First-principles data

MACE-MPA-0 (machine-learned potential) gives Zr5RuFe4 (P4/mmm) a unit-cell volume of 163.3 Å³ and a number of atoms in the cell of 10.

PET-MAD-S 1.6 (machine-learned potential) predicts that MgSc$_3$Cu$_2$ (P4/mmm) has a cell volume (Z = 1) of 114.8 Å³.

r2SCAN meta-GGA predicts that CaErSe$_2$ (P4/mmm) has a volume of the conventional unit cell of 96.04 Å³ and a number of atoms in the cell of 4.

r2SCAN meta-GGA predicts that La$_3$Al$_4$ (Immm) has a conventional cell volume (14 atoms) of 394.7 Å³.

PET-OMAD-S+D3(BJ) (machine-learned potential) predicts that SnSi$_2$C$_3$ (P3m1) has a cell volume V (6 atoms) of 71.46 Å³.

r2SCAN meta-GGA gives Ag12GaSn3 (P4/mmm) a conventional cell volume of 294.1 Å³ and a number of atoms in the cell of 16.

optB88-vdW gives SnSc2Te4 (F222) a unit-cell volume (Z = 4) of 889.2 Å³.

RPBE gives GeMgO6SnZn (R3, no. 146) a volume of the unit cell (hexagonal axes) of 343.6 Å³, a number of atoms in the cell of 30 and a volume per atom of 11.45 Å³.

BLYP predicts that bowieite (Rh$_2$S$_3$) has a cell volume of 339.8 Å³ and a number of formula units Z of 4.

r2SCAN meta-GGA predicts that In4N3As (P3m1) has a volume of the unit cell of 146.0 Å³, a number of formula units Z of 1 and a volume per atom of 18.25 Å³.

DFT (PBEsol) gives Mn$_4$HgGaC$_2$ (P-6m2) a volume of the conventional unit cell (8 atoms) of 91.74 Å³ and a volume per atom of 11.47 Å³.

DFT (PBEsol) gives Rb$_5$PBr$_2$ (P4/mmm) a cell volume V of 472.0 Å³ and a number of formula units Z of 1.

r2SCAN+rVV10 gives BaLaCuTe$_3$ (Cmcm) a cell volume V (24 atoms) of 793.9 Å³.

HSE06 hybrid DFT predicts that Zr$_2$Sn (I4/mmm) has a unit cell volume of 133.7 Å³ and a number of formula units Z of 2.

DFT (PBEsol) predicts that Sr$_4$CaSnS$_6$ (C2/m) has a conventional cell volume of 615.4 Å³ and a number of formula units Z of 2.

HSEsol gives TiTaRuAl3 (Amm2) a unit-cell volume of 179.6 Å³ and a number of atoms in the cell of 12.

r2SCAN meta-GGA predicts that NbRuAs (Ima2) has a unit cell volume (Z = 12) of 552.2 Å³.

DFT-LDA predicts that BaO4VZn (I4mm, no. 107) has a cell volume V (Z = 2) of 188.2 Å³.

r2SCAN+rVV10 predicts that C$_4$O$_2$S$_4$ (P2$_1$/c) has a cell volume V of 328.6 Å³ and a number of atoms in the cell of 20.

r2SCAN+rVV10 predicts that HfTa$_3$Se$_2$ (P4mm) has a conventional cell volume (Z = 1) of 116.5 Å³ and a volume per atom of 19.42 Å³.

r2SCAN meta-GGA gives Ti$_2$CuSn (P4/nmm) a unit cell volume of 132.0 Å³, a number of atoms in the cell of 8 and a volume per atom of 16.50 Å³.

rigid-ion Morse (force field) predicts that Li$_2$O (Fm-3m) has a unit cell volume of 98.82 Å³ and a number of atoms in the cell of 12.

DFT (PBEsol) predicts that Ni2Pd2H (P4/mmm) has a unit cell volume (5 atoms) of 53.10 Å³ and a volume per atom of 10.62 Å³.

SevenNet-0 (machine-learned potential) predicts that ZrMnCoGe (F-43m) has a cell volume of 227.4 Å³ and a number of formula units Z of 4.

r2SCAN+rVV10 gives Sr$_2$BiInS$_5$ (Cmc2$_1$) a unit-cell volume (36 atoms) of 897.5 Å³ and a volume per atom of 24.93 Å³.

DFT (PBEsol) predicts that VSi2C3 (Cm) has a conventional cell volume of 259.0 Å³ and a number of atoms in the cell of 24.

r2SCAN meta-GGA predicts that HgBe$_3$S$_2$Te$_2$ (P3m1) has a unit cell volume (8 atoms) of 184.5 Å³ and a volume per atom of 23.06 Å³.

DFT (PBE) predicts that chalcopyrite ZnGeP$_2$ (I-42d) has a unit cell volume of 328.0 Å³, a number of formula units Z of 4 and a volume per atom of 20.50 Å³.

DFT (PBE) predicts that CdHgSe$_2$ (P-4m2) has a cell volume V of 121.9 Å³ and a number of formula units Z of 1.

DFT (PBEsol) gives FePt (Fddd) a volume of the conventional unit cell (Z = 8) of 215.3 Å³.

DFT (PBEsol) gives In2S2Te (I41md) a unit cell volume (20 atoms) of 621.2 Å³.

DFT (PBEsol) gives LaGaIn2O6 (R-3) a unit cell volume (hexagonal axes, 30 atoms) of 427.6 Å³.